Computed values

We ran r2SCAN+rVV10 on C$_{8}$H$_{6}$Br$_{4}$ [P$\bar{1}$] and found that its B$_{0}$ is 11 GPa.
When ScTiAu2 [Pmm2] (3 + 3 superlattice) is calculated with PBEsol, the B$_{0}$ is 129 GPa.
When Ba$_{2}$Cu(PO$_{4}$)$_{2}$ [C2/m] is calculated with r2SCAN, the B$_{0}$ is 68 GPa.
We ran r2SCAN on La$_{2}$AlO$_{4}$ [I4/mmm] and found that its B$_{0}$ is 176 GPa.